DFT results

compound	symmetry	case	method	remark	result
CdSTe4Zn4	Imm2, no. 44	Te vacancy, 4d position, fractional coordinates 0, 0.1, 0.3, optimal growth conditions for forming this defect	r2SCAN+rVV10 with HSE06 band edges	-	formation energy at the VBM for charge state +2 0.67 eV; formation energy at the VBM for charge state +1 1.72 eV; formation energy at the VBM for charge state 0 2.07 eV; formation energy at the VBM for charge state -1 3.81 eV; formation energy at the VBM for charge state -2 5.11 eV; formation energy at the VBM for charge state -3 7.91 eV
Al7BN8	Cm, no. 8	C interstitial defect, optimal growth conditions for forming the defect	r2SCAN with HSE06 band edges	-	formation energy at the VBM for charge state +4 -3.52 eV; formation energy at the VBM for charge state +3 -1.77 eV; formation energy at the VBM for charge state 0 4.21 eV; formation energy at the VBM for charge state -1 7.78 eV; formation energy at the VBM for charge state -2 11.70 eV
double perovskite barium indium tantalate	-	Co replacing Ta, optimal growth conditions for forming the defect	r2SCAN with HSE06 band edges	-	formation energy at the VBM for charge state 0 1.41 eV; formation energy at the VBM for charge state -1 3.02 eV; formation energy at the VBM for charge state -2 5.40 eV
MoSeS	P-3m1	F on S's site, in the growth that favours it most	r2SCAN+rVV10 with HSE06 band edges	-	formation energy at the VBM for charge state +1 0.91 eV; formation energy at the VBM for charge state 0 1.43 eV; formation energy at the VBM for charge state -1 2.74 eV
schafarzikite-type zinc antimonite	-	antisite Sb on the Zn sublattice, optimal growth conditions for forming the defect	r2SCAN with HSE06 band edges	-	formation energy at the VBM for charge state +3 -4.44 eV; formation energy at the VBM for charge state +2 -2.13 eV; formation energy at the VBM for charge state 0 2.82 eV; formation energy at the VBM for charge state -1 5.83 eV
ordered W0.875Mo0.125Se2	P-6m2, no. 187	antisite Se on the W sublattice, Wyckoff 3k, (x, y, z) = (0.83, 0.17, 0.5), lowest defect E_f over the allowed chemical potential range	r2SCAN+rVV10 with HSE06 band edges	-	formation energy at the VBM for charge state +1 2.85 eV; formation energy at the VBM for charge state 0 2.91 eV; formation energy at the VBM for charge state -1 3.72 eV; formation energy at the VBM for charge state -2 5.11 eV
GeO5Sr3	P4/ncc, no. 130	Cl replacing O, 4c site (0.25, 0.25, 0.29), most favorable growth conditions for this defect	r2SCAN with HSE06 band edges	further charges may be stable	formation energy at the VBM for charge state +1 -2.50 eV
wurtzite-derived magnesium germanium nitride	-	interstitial N, optimal growth conditions for forming the defect	r2SCAN with HSE06 band edges	-	formation energy at the VBM for charge state +3 2.55 eV; formation energy at the VBM for charge state +2 2.59 eV; formation energy at the VBM for charge state +1 3.54 eV; formation energy at the VBM for charge state 0 5.07 eV; formation energy at the VBM for charge state -1 7.88 eV
strontium bismuth oxide (Sr4Bi2O9)	P21/c, no. 14	H interstitial defect, in equilibrium with the competing phases the host would decompose into	r2SCAN with HSE06 band edges	further charges may be stable	formation energy at the VBM for charge state -1 2.57 eV
roquesite (copper indium sulfide)	-	N replacing S, optimal growth conditions for forming the defect	r2SCAN with HSE06 band edges	further charges may be stable	formation energy at the VBM for charge state -1 3.16 eV
alpha-vanadia	-	S replacing O, Wyckoff position 4e (0.25, 0.1, 0.49), at the chemical potential limit most favorable to the defect	r2SCAN+rVV10 with HSE06 band edges	further charges may be stable	formation energy at the VBM for charge state +4 -4.90 eV; formation energy at the VBM for charge state +3 -2.16 eV; formation energy at the VBM for charge state +1 2.57 eV; formation energy at the VBM for charge state 0 4.28 eV
silver monofluorophosphate	C2/c, no. 15	Pr replacing Ag, Wyckoff position 4e (0, 0.03, 0.25), at the chemical potential limit most favorable to the defect	r2SCAN with HSE06 band edges	further charges may be stable	formation energy at the VBM for charge state +2 -0.34 eV
ordered Hg0.5Zn0.5S	Pmn21, no. 31	Tm replacing Hg, optimal growth conditions for forming the defect	r2SCAN with HSE06 band edges	-	formation energy at the VBM for charge state +1 -0.13 eV; formation energy at the VBM for charge state 0 1.35 eV; formation energy at the VBM for charge state -1 3.60 eV
iron aluminum silicide (Fe3Al2Si3)	P-1, no. 2	As replacing Si, 2i site, fractional coordinates 0.46, 0.59, 0.65, growth regime where this defect forms most readily	r2SCAN with HSE06 band edges	further charges may be stable	formation energy at the VBM for charge state +1 1.14 eV
hafnium(IV) iodide	C2/c, no. 15	Li interstitial defect, optimal growth conditions for forming the defect	r2SCAN+rVV10 with HSE06 band edges	further charges may be stable	formation energy at the VBM for charge state +1 -1.54 eV; formation energy at the VBM for charge state 0 0.59 eV
Ag2GeS3	Cmc21, no. 36	S vacancy, 8b lattice site, (x, y, z) = (0.16, 0.2, 0.39), growth limit where this defect forms most easily	r2SCAN with HSE06 band edges	further charges may be stable	formation energy at the VBM for charge state 0 0.84 eV
FO3ScTe	Pnna, no. 52	antisite Te on the Sc sublattice, 4d position, fractional coordinates 0.07, 0.25, 0.25, optimal growth conditions for forming this defect	r2SCAN with HSE06 band edges	further charges may be stable	formation energy at the VBM for charge state +1 -0.26 eV; formation energy at the VBM for charge state 0 2.63 eV; formation energy at the VBM for charge state -1 5.35 eV
YScO3	Ibca	F on O's site, site 16f at 0.11 0.15 0.87, in the growth that favours it most	r2SCAN with HSE06 band edges	-	formation energy at the VBM for charge state +1 -4.17 eV; formation energy at the VBM for charge state 0 0.43 eV; formation energy at the VBM for charge state -1 5.71 eV
Al2GeN4Zn	I-42m, no. 121	Si replacing Al, in equilibrium with the competing phases the host would decompose into	r2SCAN with HSE06 band edges	-	formation energy at the VBM for charge state +1 -1.83 eV; formation energy at the VBM for charge state 0 2.35 eV
wolframite-type indium niobate	-	interstitial O, optimal growth conditions for forming the defect	r2SCAN with HSE06 band edges	further charges may be stable	formation energy at the VBM for charge state +2 0.63 eV; formation energy at the VBM for charge state +1 1.58 eV; formation energy at the VBM for charge state 0 2.88 eV; formation energy at the VBM for charge state -1 5.86 eV; formation energy at the VBM for charge state -2 8.25 eV
MgS	F-43m	Cu on Mg's site, in the growth that favours it most	r2SCAN with HSE06 band edges	-	formation energy at the VBM for charge state +1 0.26 eV; formation energy at the VBM for charge state 0 0.95 eV; formation energy at the VBM for charge state -1 3.05 eV
La3Mo4O16F	P-1	Mg on La's site, site 2i at 0.22 0.72 0.38, in the growth that favours it most	r2SCAN with HSE06 band edges	further charges may be stable	formation energy at the VBM for charge state 0 3.00 eV; formation energy at the VBM for charge state -1 4.28 eV
barylite-1O (BaBe2O7Si2)	-	N replacing O, 2a site (0, 0.78, 0.41), most favorable growth conditions for the defect	r2SCAN with HSE06 band edges	-	formation energy at the VBM for charge state +2 0.26 eV; formation energy at the VBM for charge state 0 2.15 eV; formation energy at the VBM for charge state -1 4.91 eV
Ba3Sc4O9	R-3m	Fe on Sc's site, site 6c at 0 0 0.28, in the growth that favours it most	r2SCAN with HSE06 band edges	further charges may be stable	formation energy at the VBM for charge state 0 0.56 eV; formation energy at the VBM for charge state -1 3.98 eV
silver magnesium gallium sulfide (AgMg2GaS4)	I-42m, no. 121	Zn replacing Ga, optimal growth conditions for forming the defect	r2SCAN with HSE06 band edges	further charges may be stable	formation energy at the VBM for charge state -1 1.96 eV
aluminium oxide	Pna21, no. 33	H interstitial defect, optimal growth conditions for forming the defect	r2SCAN with HSE06 band edges	-	formation energy at the VBM for charge state +1 -2.34 eV; formation energy at the VBM for charge state -1 7.42 eV
MgZnO2	Pmc21	Tm on Zn's site, in the growth that favours it most	r2SCAN with HSE06 band edges	further charges may be stable	formation energy at the VBM for charge state +1 -1.91 eV; formation energy at the VBM for charge state 0 1.86 eV
corundum-type indium sesquioxide	R-3c, no. 167	In vacancy, optimal growth conditions for forming the defect	r2SCAN with HSE06 band edges	further charges may be stable	formation energy at the VBM for charge state +3 2.70 eV; formation energy at the VBM for charge state +2 3.20 eV; formation energy at the VBM for charge state +1 4.42 eV; formation energy at the VBM for charge state 0 6.38 eV; formation energy at the VBM for charge state -1 8.00 eV; formation energy at the VBM for charge state -3 11.73 eV
tungstic oxide	P21/c, no. 14	H replacing O, Wyckoff position 4e (0.04, 0.54, 0.28), at the chemical potential limit most favorable to the defect	r2SCAN with HSE06 band edges	further charges may be stable	formation energy at the VBM for charge state 0 2.35 eV
magnesium zinc tin arsenide (MgZnSn2As4)	I-4, no. 82	Fe replacing Sn, 2b lattice site, (x, y, z) = (0, 0, 0.5), growth limit where this defect forms most easily	r2SCAN+rVV10 with HSE06 band edges	-	formation energy at the VBM for charge state 0 1.75 eV; formation energy at the VBM for charge state -1 2.00 eV; formation energy at the VBM for charge state -2 3.17 eV
CuGaSeS	I212121	F on Se's site, in the growth that favours it most	r2SCAN with HSE06 band edges	-	formation energy at the VBM for charge state +1 0.70 eV; formation energy at the VBM for charge state 0 2.00 eV; formation energy at the VBM for charge state -1 2.85 eV
Ti3O3N2	Cm	O vacancy, site 2a at 0.91 0 0.56, in equilibrium with the phases into which the crystal would decompose	r2SCAN with HSE06 band edges	further charges may be stable	formation energy at the VBM for charge state +2 -2.59 eV